{"compound": "calcium silver silicide Ca3Ag4Si4", "space_group": "Immm, orthorhombic", "method": "r²SCAN", "ΔE_hull [meV atom⁻¹]": 79, "cohesive energy (E_coh) [eV/atom]": 3.64, "D(EF) [per eV per atom]": 0.42, "band-structure Sommerfeld coefficient γ_band [mJ/(mol K²)]": 10.8, "crystallographic density Dx [g cm⁻³]": 4.80}